Simulation summary

Crystal; Space group; Theory; Band gap of the paramagnetic state from DMFT [eV]; Mass enhancement m*/m from DFT+DMFT; Linear specific-heat coefficient γ (DMFT, per f.u.) [mJ/(mol K²)]; Largest instantaneous local magnetic moment along one axis from DMFT [μ_B]; Largest PM-state long-lived site magnetic moment along one axis calculated with DMFT [μ_B]; measured
NiTi₃S₆ (nickel titanium sulfide); R3̄, #148; PBEsol+DMFT at 600 K with a fixed double counting, paramagnetic; 0.0; 1.5; 13.8; 1.50; 0.3; Ni0.3333TiS2 (alloy): band gap 0 eV (a metal, no gap), Sommerfeld coefficient 10 mJ/(mol K²)